First-principles data

Au2LaP2Sr (#164)
functional: WC
unit cell volume: 134.3 Å³
number of formula units Z: 1

Rb2NiAs2 (Cmcm)
functional: PBE
cell volume V: 602.4 Å³
number of formula units Z: 4

Al4As3BSb2 (#160)
functional: PET-OMat-S (machine-learned potential)
volume of the unit cell (hexagonal axes): 727.6 Å³
number of atoms in the cell: 30
volume per atom: 24.25 Å³

At2I (#5)
functional: r2SCAN+D3(BJ)
conventional cell volume: 557.6 Å³
number of formula units Z: 4

RhI2Cl (C2/c)
functional: r2SCAN+rVV10
unit-cell volume: 931.5 Å³
number of atoms in the cell: 32
volume per atom: 29.11 Å³

GeS2Se6Sn3 (#156)
functional: optPBE-vdW
volume of the unit cell: 312.4 Å³
number of atoms in the cell: 12

B2BaS4 (#9)
functional: PBE
conventional cell volume (28 atoms): 621.9 Å³

RbLiRhF6 (P312)
functional: r2SCAN
cell volume V (Z = 1): 146.2 Å³

SnGeO4 (P21/c)
functional: HSE06
unit cell volume: 127.0 Å³
number of formula units Z: 2

Ag3AuNi6Sn2 (#156)
functional: N12
unit cell volume (12 atoms): 188.4 Å³

Al3CuNiPdY3 (#174)
functional: PBEsol
conventional cell volume: 166.8 Å³
number of atoms in the cell: 9

LuZr3 (#25)
functional: rMS-RPBEl
conventional cell volume (Z = 1): 98.20 Å³
volume per atom: 24.55 Å³